Simulation summary

At the N12 level, C6H7N3O3 in P21/c (+1.6% biaxial strain in the (001) plane) shows a directionally averaged hole effective mass (harmonic mean) of 5.832 mₑ.
At the GGA-PBEsol level, Zr5As4 in P63/mcm, no. 193 shows an atomic volume of 18 A^3/atom.